Computed values

- BaMg2Ti2O7 [Imm2]: r2SCAN energy above hull 28 meV/atom, cohesive energy 6.13 eV/atom, density 4.75 g/cm³
- Ba2Mo2F11 [P32]: r2SCAN+U energy above hull 105 meV/atom, density 4.56 g/cm³
- BaSnP2 [I-42d]: r2SCAN+rVV10 mean electron effective mass 0.53 m_e
- Y2RuIrGe2 [Pmc21]: r2SCAN reflectance (450 nm) 44 %, reflectance (550 nm) 45 %, reflectance (633 nm) 44 %, reflectance (650 nm) 44 %